Calculations on MgV₂Te₂O₁₀ (space group P1̄, triclinic) with r2SCAN yield a closest V–O contact distance of 1.64 Å, a closest Te–O contact distance of 1.90 Å and a closest Mg–O contact distance of 2.06 Å. With r2SCAN with HSE06 band edges, we obtain for the point defect V_F in orthorhombic perovskite KCaF₃ (4c site at fractional coordinates (0.47, 0.25, 0.58), growth optimized for forming this defect) an energy of defect formation with the Fermi level at the gap centre of -1.37 eV. With r2SCAN, we obtain for CaAu3Sn2 (space group C2/m) a ρ × λ (worst axis) of 26.7 ×10⁻¹⁶ Ω m². Calculations on La₂Pu₂O₇ (space group Fd3̄m, cubic) with r2SCAN+U yield an E_hull of 23 meV/atom and a theoretical density of 8.40 g/cm^3. Calculations on Cu₂Ni₂O₅ (space group C2/m, monoclinic) with r2SCAN+U yield a net magnetic moment μ of 0.11 Bohr magnetons per atom. With r2SCAN with HSE06 band edges, we obtain for Si vacancy in MgCdSi2P4 (space group I-4) (site 2d at 0 0.5 0.75) (remark: further charges may be stable) a zero-phonon transition energy for electron capture by the q = +1 defect of 1.19 eV, a Franck-Condon shift d_FC for capture of an electron by a center of charge +1 of 0.58 eV, a mean phonon energy E_ph for capture of an electron by the +1 charge state of 26 meV, a Huang–Rhys factor (lower bound) for electron capture in the +1 charge state of 22.7, a classical nonradiative multiphonon (NMP) barrier for electron capture in charge state +1 of 0.16 eV and a PL peak position for radiative electron capture by the +1 charge state of 0.60 eV. Calculations on CuAs2O4 (space group P42/mbc) (+1.5% biaxial strain in the (110) plane, other dimensions held) with rev-vdW-DF2 (remark: doubtful) yield a hole effective mass (harmonic mean over directions) of 2.967 m0. Calculations on Pb4CdSTe4 (space group R-3m) (-0.8% biaxial strain in the (0001) plane) with r2SCAN yield a computed electronic band gap of 0.64 eV.